First-principles data

* Nd2NF3 in #12: r²SCAN energy of formation -3.53 eV per atom
* α-aluminum oxyhydroxide: MS2 energy of formation -2.37 eV per atom [experiment: formation enthalpy -999.4 kJ/mol (diaspore, 298.15 K)]
* sodium iron fluoride (Na2FeF5) in #15: r2SCAN+U energy of formation -2.85 eV per atom
* Zr2TeSe in P21/c, 2 + 2 superlattice: r²SCAN energy of formation -1.22 eV per atom
* sodium thallium silver selenide (NaTl2AgSe2) in #72: r2SCAN+rVV10 energy of formation -0.54 eV per atom
* Na4NiPoO6 in #2: r2SCAN+U energy of formation -1.54 eV per atom
* AsTe in #139: r2SCAN+rVV10 energy of formation 0.11 eV per atom
* La-Au-In compound La3Au4In2 in #12: r²SCAN energy of formation -0.85 eV per atom
* gold boride (Au3B2) in #167: PBEsol energy of formation 0.49 eV per atom
* Mg7Sc16SbO32 in #215: r2SCAN0 energy of formation -3.49 eV per atom
* GeWTe3 in #129: r2SCAN+rVV10 energy of formation 0.25 eV per atom
* Mg6ZnCoO8 in P4/mmm: r2SCAN+U energy of formation -2.64 eV per atom
* Li2Al2CrSbO8 in Cm: r2SCAN+U energy of formation -2.61 eV per atom
* Sc7RhCl12 in R-3: r²SCAN energy of formation -2.09 eV per atom
* zinc tungsten oxide (Zn3WO5) in #189: r²SCAN energy of formation -1.51 eV per atom
* Sr2Ca(BO3)2 in #166: r²SCAN energy of formation -3.08 eV per atom